Crystal & Space group & Functional & Cell volume [Å³] & Number of formula units Z \\
\hline
RaRhAl4 & Cmcm & r2SCAN meta-GGA & 537.8 & 4 \\